barium gallate (Imm2, No. 44) was studied in r²SCAN, where its total spin moment per formula unit equals 0.00 μB.

Within r²SCAN+rVV10, HfVNi$_2$Ge$_4$ (P4mm, No. 99) (remark: another spin order may be lower) is found to have a total spin moment of 1.72 μB per formula unit.